Compound, Symmetry, Theory, Result
Ti2HfN, Cmc2_1, PBEsol+DMFT, electronic heat capacity coefficient 5.996 mJ/(mol K²)
TaTiO4, I4_1md, r2SCAN+U, lattice vibrational entropy at 50 K 6.6 J/(mol K); lattice vibrational entropy at 100 K 24.6 J/(mol K); lattice vibrational entropy at 200 K 69.0 J/(mol K); lattice vibrational entropy at 298 K 109.8 J/(mol K); lattice vibrational entropy at 600 K 198.6 J/(mol K); lattice vibrational entropy at 1000 K 271.2 J/(mol K)